DFT results

Compound & Symmetry & Theory & Result \\
\hline
SnIn2ZnO6 & R3, #146 & r2SCAN meta-GGA & directionally averaged linear thermal expansion coefficient αL at 1000 K 9.2 ×10⁻⁶ K⁻¹; directionally averaged linear thermal expansion coefficient αL at 1300 K 9.3 ×10⁻⁶ K⁻¹ \\
Cu3Au-type Pt3Ti & - & r2SCAN meta-GGA & directionally averaged linear thermal expansion coefficient αL at 100 K 7.0 ×10⁻⁶ K⁻¹; directionally averaged linear thermal expansion coefficient αL at 200 K 8.9 ×10⁻⁶ K⁻¹; directionally averaged linear thermal expansion coefficient αL at 300 K 9.3 ×10⁻⁶ K⁻¹; directionally averaged linear thermal expansion coefficient αL at 400 K 9.5 ×10⁻⁶ K⁻¹; directionally averaged linear thermal expansion coefficient αL at 500 K 9.6 ×10⁻⁶ K⁻¹; directionally averaged linear thermal expansion coefficient αL at 700 K 9.7 ×10⁻⁶ K⁻¹ \\